Calculated properties

Br2Cl4HfTl2 (C2/m) by r2SCAN+rVV10 => m_e* 2.00 m_0
kieserite-type MgSeO4·H2O (C2/c) by DFT (r2SCAN) => m_e* 0.56 m_0
Cu2HgSSe3Si (Cm) by r2SCAN-L (remark: doubtful: the gap is so narrow that the bands may be inverted) => m_e* 0.08 m_0
CI2La2 (P-3m1) by DFT (LDA) (remark: doubtful: the gap is so narrow that the bands may be inverted) => m_e* 0.49 m_0